DFT results

compound & space group & method & result \\
\hline
Zr2Ru3NiSi2Ge & Amm2 & PET-OMat-S (machine-learned potential) & volume of the unit cell (18 atoms) 275.5 Å³ \\
ZrV$_{3}$O$_{8}$ & P$\bar{4}$m2 & PET-OMat-S (machine-learned potential) & volume of the conventional unit cell (12 atoms) 147.1 Å³; volume per atom 12.26 Å³ \\
NaAgSe & P4/nmm & GGA-PBEsol & volume of the unit cell (6 atoms) 126.9 Å³ \\
AuAg & Pm$\bar{3}$m & WC & unit cell volume (Z = 1) 34.56 Å³; volume per atom 17.28 Å³ \\